We ran DFT-HSE06 on monoclinic Cs2CePr2Se6 in C2/m, No. 12 (remark: 4f levels left out) and found that its calculated minimum direct band gap is 2.14 eV.

We ran r2SCAN+rVV10 on trigonal CsRbNpBr6 in P-31c, No. 163 and found that its minimum Np–Br interatomic distance is 2.76 angstrom, its minimum Rb–Br interatomic distance is 3.42 angstrom and its minimum Cs–Br interatomic distance is 3.65 angstrom.